VASP (PBE, half hole) run on H2N–Si–Si–H dimers finished: shift of the nitrogen 1s core level = 0.00 eV, left-atom Si 2p BE shift = 0.69 eV, Si 2p chemical shift for the right-hand atom = 0.28 eV